DFT results

1. Rb<sub>3</sub>Ca<sub>2</sub>TaO<sub>6</sub> (C2/m): r2SCAN volume of the unit cell (24 atoms) 383.8 Å³